Calculated properties

## MoSe$_{10}$Ta$_{3}$V (space group R3m, #160)
r2SCAN+rVV10 results
N_5d(E$_{F}$) of Ta in states/(eV·Ta atom): 1.02
N_3d(E$_{F}$) of V in states/(eV·V atom): 0.26
N_4d(E$_{F}$) of Mo in states/(eV·Mo atom): 0.11
N_4p(E$_{F}$) of Se in states/(eV·Se atom): 0.11

## AgCl$_{4}$CsMn (space group P2$_{1}$/m, #11)
r2SCAN+U+rVV10 results
hole eff. mass (b direction): 0.93 m₀